First-principles data

1. CuPtMg4 [I422], spin-orbit: if heavy: the Boltzmann equation for a metal (r2SCAN, scaled by Ziman's formula, with PBEsol's spin-orbit correction) ρph(77 K) from Ziman's formula (r2SCAN, with any SOC correction) 1.33 μΩ cm
2. Hf4C3N [Pm-3m], spin-orbit: if heavy: the Boltzmann equation for a metal (r2SCAN, scaled by Ziman's formula, with PBEsol's spin-orbit correction) ρph(77 K) from Ziman's formula (r2SCAN, with any SOC correction) 1.38 μΩ cm
3. BaMg2Pb2 [P4/nmm], spin-orbit: if heavy: the Boltzmann equation for a metal (r2SCAN, scaled by Ziman's formula, with PBEsol's spin-orbit correction) ρph(77 K) from Ziman's formula (r2SCAN, with any SOC correction) 9.05 μΩ cm
4. PtPd5Ca4P6 [Immm]: the Boltzmann equation for a metal (r2SCAN, scaled by Ziman's formula, with PBEsol's spin-orbit correction) ρph(77 K) from Ziman's formula (r2SCAN, with any SOC correction) 10.02 μΩ cm
5. Al4OsMo2B2 [Cmmm], spin-orbit: if heavy: the Boltzmann equation for a metal (r2SCAN, scaled by Ziman's formula, with PBEsol's spin-orbit correction) ρph(77 K) from Ziman's formula (r2SCAN, with any SOC correction) 3.41 μΩ cm